{"formula": "BiYO₄", "sg": "C2/c, monoclinic", "case": "holes in the valence band", "xc": "HSE06 + SOC", "highest power factor normalised by the relaxation time at 300 K [×10¹⁰ W/(m K² s)]": 9.5, "highest power factor normalised by the relaxation time at 600 K [×10¹⁰ W/(m K² s)]": 23, "highest power factor normalised by the relaxation time at 900 K [×10¹⁰ W/(m K² s)]": 30}